{"compound": "tetragonal CuGaCl4", "space_group": "I-4", "method": "PBEsol+U", "volume of the unit cell [Å³]": 300.8, "number of formula units Z": 2}
{"compound": "cubic RhSbSe", "space_group": "P213", "method": "PET-MAD-S 1.6 (machine-learned potential)", "unit-cell volume (Z = 4) [Å³]": 240.8, "volume per atom [Å³]": 20.06}
{"compound": "tetragonal Sr2HfTaO6", "space_group": "P4/mmm", "method": "MACE-MPA-0 (machine-learned potential)", "volume of the unit cell [Å³]": 137.8, "number of atoms in the cell": 10}
{"compound": "cubic NiFeCr4S8", "space_group": "F-43m", "method": "MACE-MPA-0 (machine-learned potential)", "remark": "not the ground state", "volume of the unit cell (Z = 4) [Å³]": 942.2, "volume per atom [Å³]": 16.82}